Simulation summary

| Compound | Space group | Theory | Result |
|---|---|---|---|
| Li2H6S3O | Cm | rev-vdW-DF2 | unit cell volume 329.0 Å³; number of formula units Z 2 |
| Y3ZrO (yttrium zirconium oxide) | Pm-3m, No. 221 | MS-PBEl | unit cell volume (5 atoms) 114.7 Å³ |
| Ca3S2Te | P-3m1, No. 164 | PBEsol+D3(BJ) | unit cell volume (Z = 1) 144.6 Å³; volume per atom 24.09 Å³ |
| Ca-Ni-Al compound CaNiAl | Pnma, No. 62 | DFT-r2SCAN | unit cell volume (Z = 4) 222.8 Å³ |
| InGaO2 (indium gallium oxide) | Pbca, No. 61 | DFT-r2SCAN | unit cell volume 954.2 Å³; number of formula units Z 16 |
| In2SSe2 | Imm2, No. 44 | DFT-r2SCAN | unit cell volume 290.0 Å³; number of formula units Z 2; volume per atom 29.00 Å³ |
| Ge3N4 | I-43d | PET-MAD-S 1.6 (machine-learned potential) | unit cell volume (28 atoms) 314.6 Å³ |
| PtIn2 | Fm-3m | PET-OMAD-S (machine-learned potential) | unit cell volume (12 atoms) 259.0 Å³ |
| zinc-blende GaP | F-43m | PET-OMat-S (machine-learned potential) | unit cell volume (8 atoms) 167.0 Å³; volume per atom 20.87 Å³ |
| Mg3AlGaO6 (magnesium aluminum gallium oxide) | R3m, No. 160 | DFT-PBEsol | unit cell volume (hexagonal axes, Z = 3) 358.8 Å³; volume per atom 10.87 Å³ |
| Pt-Cu compound PtCu | P-6m2, No. 187 | SevenNet-0 (machine-learned potential) | unit cell volume 28.21 Å³; number of atoms in the cell 2; volume per atom 14.11 Å³ |
| CdSn2O2Cl2 | C2/m, No. 12 | rev-vdW-DF2 | unit cell volume 298.3 Å³; number of formula units Z 2; volume per atom 21.31 Å³ |